{"compound": "SnHfO4", "space_group": "No. 18", "method": "Boltzmann equation in r2SCAN", "relative coherence contribution to the lattice thermal conductivity at 300 K (BTE, r2SCAN) [%]": 2.05, "ratio of largest to smallest principal lattice thermal conductivity at 300 K from the phonon Boltzmann equation at the r²SCAN level": 1.65, "minimum over directions of the r2SCAN lattice thermal conductivity (LTC) at 300 K [W/m-K]": 9.00, "mean relative spectral width of the phonon modes at 300 K from Boltzmann transport theory at the r²SCAN level [%]": 1.13, "orientation-averaged phonon thermal conductivity at 300 K from r²SCAN Boltzmann transport calculations [W/m-K]": 12.69}
{"compound": "MgB4", "space_group": "No. 62", "method": "Boltzmann equation in r2SCAN", "relative coherence contribution to the lattice thermal conductivity at 300 K (BTE, r2SCAN) [%]": 3.96, "maximum-to-minimum directional phonon thermal conductivity ratio at 300 K from the r²SCAN functional": 1.4, "minimum over directions of the r2SCAN lattice thermal conductivity (LTC) at 300 K [W/m-K]": 12.25, "average frequency-normalised phonon broadening at 300 K at the r2SCAN level [%]": 1.1, "orientation-averaged phonon thermal conductivity at 300 K from r²SCAN Boltzmann transport calculations [W/m-K]": 14.08}
{"compound": "Zn2SrAs2", "space_group": "No. 164", "method": "Boltzmann equation in r2SCAN", "relative coherence contribution to the lattice thermal conductivity at 300 K (BTE, r2SCAN) [%]": 2.38, "ratio of largest to smallest principal lattice thermal conductivity at 300 K from the phonon Boltzmann equation at the r²SCAN level": 1.79, "minimum over directions of the r2SCAN lattice thermal conductivity (LTC) at 300 K [W/m-K]": 3.28, "mean relative spectral width of the phonon modes at 300 K from Boltzmann transport theory at the r²SCAN level [%]": 2.09, "orientation-averaged phonon thermal conductivity at 300 K from r²SCAN Boltzmann transport calculations [W/m-K]": 5.00}
{"compound": "InLa3O6", "space_group": "No. 36", "method": "Boltzmann equation in r2SCAN", "relative coherence contribution to the lattice thermal conductivity at 300 K (BTE, r2SCAN) [%]": 12.00, "ratio of largest to smallest principal lattice thermal conductivity at 300 K from the phonon Boltzmann equation at the r²SCAN level": 1.47, "smallest eigenvalue of the κ_L tensor at 300 K (r2SCAN-BTE) [W/m-K]": 2.64, "mean relative spectral width of the phonon modes at 300 K from Boltzmann transport theory at the r²SCAN level [%]": 2.70, "κ_l,avg at T = 300 K (r²SCAN) [W/m-K]": 3.17}
{"compound": "Cu2Al2Te3Se", "space_group": "C2", "method": "Boltzmann equation in r2SCAN+rVV10", "relative coherence contribution to the lattice thermal conductivity at 300 K (BTE, r2SCAN) [%]": 0.78, "ratio of largest to smallest principal lattice thermal conductivity at 300 K from the phonon Boltzmann equation at the r²SCAN level": 1.08, "smallest eigenvalue of the κ_L tensor at 300 K (r2SCAN-BTE) [W/m-K]": 8.04, "mean relative spectral width of the phonon modes at 300 K from Boltzmann transport theory at the r²SCAN level [%]": 1.33, "direction-averaged lattice thermal conductivity κ_L at 300 K from dispersion-corrected r2SCAN [W/m-K]": 8.4}
{"compound": "GaCsP2", "space_group": "No. 67", "method": "Boltzmann equation in r2SCAN", "relative coherence contribution to the lattice thermal conductivity at 300 K (BTE, r2SCAN) [%]": 3.55, "ratio of largest to smallest principal lattice thermal conductivity at 300 K from the phonon Boltzmann equation at the r²SCAN level": 3.19, "smallest eigenvalue of the κ_L tensor at 300 K (r2SCAN-BTE) [W/m-K]": 0.76, "mean relative spectral width of the phonon modes at 300 K from Boltzmann transport theory at the r²SCAN level [%]": 2.04, "orientation-averaged phonon thermal conductivity at 300 K from r²SCAN Boltzmann transport calculations [W/m-K]": 1.78}
{"compound": "U3Pb8Te5O32", "space_group": "No. 2", "method": "Boltzmann equation in r2SCAN", "relative coherence contribution to the lattice thermal conductivity at 300 K (BTE, r2SCAN) [%]": 29.82, "maximum-to-minimum directional phonon thermal conductivity ratio at 300 K from the r²SCAN functional": 1.14, "minimum over directions of the r2SCAN lattice thermal conductivity (LTC) at 300 K [W/m-K]": 1.48, "average frequency-normalised phonon broadening at 300 K at the r2SCAN level [%]": 2.9, "orientation-averaged phonon thermal conductivity at 300 K from r²SCAN Boltzmann transport calculations [W/m-K]": 1.56}
{"compound": "VLi2F4", "space_group": "No. 74", "method": "Boltzmann equation in r2SCAN", "relative coherence contribution to the lattice thermal conductivity at 300 K (BTE, r2SCAN) [%]": 10.19, "mean relative spectral width of the phonon modes at 300 K from Boltzmann transport theory at the r²SCAN level [%]": 4.43}
{"compound": "GaSb", "experiment": "thermal conductivity 0.33 W/(cm K) (zincblende)", "method": "Boltzmann equation in r2SCAN+rVV10", "relative coherence contribution to the lattice thermal conductivity at 300 K (BTE, r2SCAN) [%]": 0.43, "ratio of largest to smallest principal lattice thermal conductivity at 300 K from the phonon Boltzmann equation at the r²SCAN level": 1.00, "smallest eigenvalue of the κ_L tensor at 300 K (r2SCAN-BTE) [W/m-K]": 37.55, "mean relative spectral width of the phonon modes at 300 K from Boltzmann transport theory at the r²SCAN level [%]": 0.48, "direction-averaged lattice thermal conductivity κ_L at 300 K from dispersion-corrected r2SCAN [W/m-K]": 37.55}
{"compound": "SrAl9ZrO18B", "space_group": "No. 176", "method": "Boltzmann equation in r2SCAN", "relative coherence contribution to the lattice thermal conductivity at 300 K (BTE, r2SCAN) [%]": 14.19, "ratio of largest to smallest principal lattice thermal conductivity at 300 K from the phonon Boltzmann equation at the r²SCAN level": 1.35, "smallest eigenvalue of the κ_L tensor at 300 K (r2SCAN-BTE) [W/m-K]": 6.34, "average frequency-normalised phonon broadening at 300 K at the r2SCAN level [%]": 1.2, "κ_l,avg at T = 300 K (r²SCAN) [W/m-K]": 7.08}
{"compound": "InLa2Te", "space_group": "No. 63", "method": "Boltzmann equation in r2SCAN", "relative coherence contribution to the lattice thermal conductivity at 300 K (BTE, r2SCAN) [%]": 2.25, "average frequency-normalised phonon broadening at 300 K at the r2SCAN level [%]": 0.9}
{"compound": "α-V2Zn3O8", "method": "Boltzmann equation in r2SCAN", "relative coherence contribution to the lattice thermal conductivity at 300 K (BTE, r2SCAN) [%]": 16.72, "ratio of largest to smallest principal lattice thermal conductivity at 300 K from the phonon Boltzmann equation at the r²SCAN level": 1.26, "smallest eigenvalue of the κ_L tensor at 300 K (r2SCAN-BTE) [W/m-K]": 3.05, "mean relative spectral width of the phonon modes at 300 K from Boltzmann transport theory at the r²SCAN level [%]": 3.87, "κ_l,avg at T = 300 K (r²SCAN) [W/m-K]": 3.32}
{"compound": "Hf7Ba2O16", "space_group": "No. 148", "method": "Boltzmann equation in r2SCAN", "relative coherence contribution to the lattice thermal conductivity at 300 K (BTE, r2SCAN) [%]": 13.99, "maximum-to-minimum directional phonon thermal conductivity ratio at 300 K from the r²SCAN functional": 1.6, "minimum over directions of the r2SCAN lattice thermal conductivity (LTC) at 300 K [W/m-K]": 3.93, "average frequency-normalised phonon broadening at 300 K at the r2SCAN level [%]": 2.7, "orientation-averaged phonon thermal conductivity at 300 K from r²SCAN Boltzmann transport calculations [W/m-K]": 4.67}
{"compound": "GeS2", "space_group": "No. 137", "method": "Boltzmann equation in r2SCAN+rVV10", "relative coherence contribution to the lattice thermal conductivity at 300 K (BTE, r2SCAN) [%]": 0.61, "ratio of largest to smallest principal lattice thermal conductivity at 300 K from the phonon Boltzmann equation at the r²SCAN level": 29.66, "minimum over directions of the lattice thermal conductivity (LTC) at 300 K using r²SCAN with a dispersion correction [W/m-K]": 1.28, "mean phonon Γ/ω (r2SCAN+vdW, 300 K) [%]": 0.8, "orientation-averaged phonon thermal conductivity at 300 K from r²SCAN Boltzmann transport calculations [W/m-K]": 25.66}
{"compound": "Pt3CoO6", "space_group": "No. 65", "method": "Boltzmann equation in r2SCAN", "relative coherence contribution to the lattice thermal conductivity at 300 K (BTE, r2SCAN) [%]": 0.73, "mean relative spectral width of the phonon modes at 300 K from Boltzmann transport theory at the r²SCAN level [%]": 1.05}
{"compound": "Ba2Si3O8", "space_group": "No. 4", "method": "Boltzmann equation in r2SCAN", "relative coherence contribution to the lattice thermal conductivity at 300 K (BTE, r2SCAN) [%]": 28.00, "average frequency-normalised phonon broadening at 300 K at the r2SCAN level [%]": 3.0}